[r²SCAN] aluminium phosphite [P6_3/m, #176]: root-mean-square displacement of aluminum along the c axis at 298 K = 0.064 Å, rms thermal displacement of Al atoms normal to the c axis at 298 K = 0.094 Å, root-mean-square displacement of hydrogen along the c axis at 298 K = 0.168 Å, rms thermal displacement of H atoms normal to the c axis at 298 K = 0.151 Å, root-mean-square displacement of phosphorus along the c axis at 298 K = 0.071 Å, rms thermal displacement of P atoms normal to the c axis at 298 K = 0.082 Å
[r²SCAN] strontium nitride bromide(10-11) [R-3m, #166], a half layer of Br termination above Sr: surface energy = 0.6 J/m²
[r2SCAN with HSE06 band edges] Li2Mg2P3O9N [P213], S on O's site, site 12b at 0.01 0.89 0.21 (remark: further charges may be stable): unpaired electron count at charge +1 = 1, unpaired electron count at charge 0 = 0.00
[r²SCAN] InPd9V2 [P4/mmm, #123]: electric field gradient V_zz at V = -2.07 ×10²¹ V/m², electric field gradient asymmetry η at the vanadium nucleus = 0.00, V NQCC (absolute value) = 2.61 MHz, position of the highest-frequency peak in the vanadium NQR spectrum = 0.559 MHz, electric field gradient V_zz at In = 2.21 ×10²¹ V/m², electric field gradient asymmetry η at the indium nucleus = 0.00
[MACE-MPA-0 (machine-learned potential)] Sn2MgFe3 [P6/mmm, #191]: ΔH_f = 0.1 eV atom⁻¹
[HSE06] magnesium fluosilicate [Fm-3m, #225]: calculated E_g (direct) = 10.02 eV, calculated band gap including spin-orbit coupling = 10.01 eV
[r²SCAN] Ga3Zn2Sr [P6/mmm, #191]: bare intraband plasma frequency ħω_p = 7.33 eV, minimum unscreened ħω_p over polarizations = 7.28 eV, lowest plasmon energy ħω_pl = 12.60 eV, Q_LSP (−ε′/ε″) at 633 nm = 0.45, total solar absorptance of an opaque surface = 26 %, luminous transmittance of a 10 nm thick film = 18 %
[r²SCAN] Pt12Al3Sb [P4/mmm]: g(E_F) = 0.44 per eV per atom
[HSE06] AuCr(SO4)2 [C2/m]: size of the largest magnetic moment inside any chromium atomic sphere = 2.45 Bohr magnetons
[r2SCAN with HSE06 band edges] half-Heusler yttrium platinum antimonide, missing Y atom (v_{Y}): trap level E_t − E_v (-/0) = 0.01 eV, trap depth E_c − E_t (-/0) = 0.78 eV, trap level E_t − E_v (2-/-) = 0.05 eV, trap depth E_c − E_t (2-/-) = 0.74 eV, trap level E_t − E_v (3-/2-) = 0.11 eV, trap depth E_c − E_t (3-/2-) = 0.68 eV
[r²SCAN] ZnAu2Mg2 [Immm, #71]: plasma energy ħω_p = 7.42 eV, rms band velocity at the Fermi level = 10.7 ×10⁵ m/s, bulk resistivity × electron mean free path = 10.0 ×10⁻¹⁶ Ω m², minimum plasma energy ħω_p = 6.31 eV, highest plasma frequency ω_p in any direction = 8.46 eV, ρλ product along the best axis = 8.29 ×10⁻¹⁶ Ω m²
[r2SCAN+U+rVV10] MnCs2I2Br4 [I4/mmm, #139]: atomic volume = 35 Å3/atom
[r²SCAN] Al3Ca3N5 [P-1, #2]: effective hole mass 6° away from the [1−10] direction = 1.3 m_e, m* of holes at 13° from the c-axis = 3.6 m_e, effective hole mass 19° away from the [111] direction = 7.2 m_e
[HSE06 + SOC] wurtzite-derived Zn2PN3, hole transport: max. power factor/τ (Seebeck magnitude ≥ 100 μV/K, T = 300 K) = 21 ×10¹⁰ W/(m K² s)
[GFN1-xTB (tight binding)] cadmium gallium oxide [P-42m, #111], (001) biaxial strain, ε = -1.2%: atomic volume = 15 Å3/atom
[r²SCAN] InAu2Ba3 [P4/mmm, #123]: wavelength of the reflectance dip = 560 nm, R at the reflectance dip = 48 %